compound	symmetry	method	heat of formation [eV/atom]	experiment
Ti5BBi3	P63/mcm	r2SCAN	-0.34	-
Rh2PbAs	Pmc21, #26	HSE06	-0.47	-
C3H3O3N2Br	P21/m, #11	r²SCAN+rVV10	-0.08	-
Mg2Pt3Ga2	R-3m, #166	r2SCAN	-0.80	-
ScTiAs	P4/nmm	r2SCAN	-1.12	-
PrP3O9·3H2O	P-6, #174	r2SCAN	-2.03	-
Lu8AsP3Sb4	I4/mmm, #139	PET-OMat-S (machine-learned potential)	-1.17	-
Fe2Al3Si	Fd-3m, #227	PBEsol	-0.46	-
cubic ZrPt3	-	r2SCAN	-1.10	ZrPt3 (P63/mmc): formation enthalpy -552 kJ/mol (298 K)
NiAs2O4	P42/mbc, #135	r²SCAN+U	-1.36	-
C26H12Cl4GaS14	P21/m, #11	rVV10	-0.08	-
La2Cu2Se5	P42/m	HSE06	-1.24	-
VTe4	P4/nbm, #125	r²SCAN+rVV10	-0.22	-
Eu2SnS4	Pbam, #55	r2SCAN	-1.65	-
Mg2Y6Ga3Si	I4mm, #107	r2SCAN	-0.47	-
BaPd8As4	I4/m	r2SCAN	-0.57	-